DFT results

At the r²SCAN level, Ba2CuH6 (Fm-3m) shows a volume of the unit cell (Z = 4) of 491.4 Å³.

According to optPBE-vdW, Sn₃SSe₅ (P3m1) has a cell volume of 244.9 Å³ and a number of atoms in the cell of 9.

At the PBEsol level, BaAl₂ZrO₆ (R32) shows a cell volume (hexagonal axes, 30 atoms) of 322.3 Å³.

According to r²SCAN+rVV10, Rb₂CrVS₄ (C2/c) has a unit cell volume of 862.7 Å³, a number of formula units Z of 4 and a volume per atom of 26.96 Å³.

According to mBEEF, Zr₅Ru₄In (P4/mmm) has a unit-cell volume (Z = 1) of 180.7 Å³.

According to SevenNet-l3i5 (machine-learned potential), CaLaIrZn (C2) has a conventional cell volume of 200.8 Å³, a number of atoms in the cell of 8 and a volume per atom of 25.10 Å³.

According to r²SCAN+rVV10, Bi₂ZnFeTe₅ (Pm) has a unit cell volume (Z = 8) of 2274 Å³ and a volume per atom of 31.59 Å³.

According to r²SCAN, Ca₂P₂S₆ (P2₁/c) has a unit cell volume (Z = 2) of 443.8 Å³ and a volume per atom of 22.19 Å³.

According to PET-OMAD-S (machine-learned potential), Al₃B₄Sb₅As₂ (Imm2) has a unit-cell volume (28 atoms) of 579.6 Å³ and a volume per atom of 20.70 Å³.

At the PBE+D3(BJ) level, TiNbS₃Se (P3m1) shows a conventional cell volume of 114.8 Å³ and a number of formula units Z of 1.

At the PBE0 level, Na₂CdSnS₄ (C2) shows a cell volume of 431.0 Å³ and a number of atoms in the cell of 16.

At the r²SCAN level, TiIr₇ (Fm3̄m) shows a unit cell volume of 458.1 Å³ and a number of formula units Z of 4.